DFT results

Formula & Space group & Functional & Result \\
\hline
In3GaO6 & Ia-3 & r²SCAN & theoretical density 6.91 g/cm3; E$_{hull}$ (compound itself excluded from the hull) 39 meV/atom; atomisation energy per atom 4.58 eV per atom \\
Li$_{5}$Cu$_{14}$Au$_{4}$As$_{2}$Cl$_{3}$ & P4/mmm, #123 & r²SCAN & theoretical density 8.06 g/cm3; E$_{hull}$ (compound itself excluded from the hull) 18 meV/atom; atomisation energy per atom 3.60 eV per atom; density of states at the Fermi level 0.25 per eV per atom \\